1. Heusler Fe2GaV: r2SCAN meta-GGA cell volume V 194.6 Å³, number of formula units Z 4
2. Cd4SnSe5 (space group I4/mmm): DFT-LDA conventional cell volume 451.3 Å³, number of atoms in the cell 20
3. Al4Cu2Ta3 (space group C2/m, No. 12): DFT (PBEsol) unit cell volume (Z = 2) 270.8 Å³
4. Ni3ZnZr3 (space group Cmcm, No. 63): r2SCAN meta-GGA cell volume V 451.1 Å³, number of formula units Z 4, volume per atom 16.11 Å³